First-principles data

SnHfSSe$_{3}$ (Pm, no. 6) by PBE+D3(BJ) -> volume of the conventional unit cell (6 atoms) 147.6 Å³, volume per atom 24.60 Å³
Co$_{3}$Pd$_{5}$Ni$_{2}$ (P3m1, no. 156) by EAM (force field) -> conventional cell volume 131.7 Å³, number of atoms in the cell 10, volume per atom 13.17 Å³
CdMnS$_{2}$ (P3m1, no. 156) by PET-OMat-S (machine-learned potential) (remark: not the ground state) -> unit cell volume (Z = 1) 96.43 Å³
LaLuAl$_{2}$O$_{6}$ (R32, no. 155) by PBE -> volume of the conventional unit cell (hexagonal axes) 321.7 Å³, number of atoms in the cell 30
ScPt$_{5}$Sn$_{2}$ (I4/mmm, no. 139) by PET-OMAD-S (machine-learned potential) -> unit cell volume (Z = 2) 268.2 Å³, volume per atom 16.77 Å³
Ag$_{4}$ZnCdSi$_{2}$S$_{4}$Se$_{4}$ (P1, no. 1) by r2SCAN -> volume of the unit cell 368.3 Å³, number of formula units Z 1
In$_{6}$Sb$_{3}$PAs$_{2}$ (P3m1, no. 156) by PET-OMAD-S+D3(BJ) (machine-learned potential) -> unit cell volume 357.4 Å³, number of atoms in the cell 12
Al$_{2}$B$_{2}$P$_{3}$Sb (R3m, no. 160) by TM -> unit cell volume (hexagonal axes) 418.6 Å³, number of formula units Z 3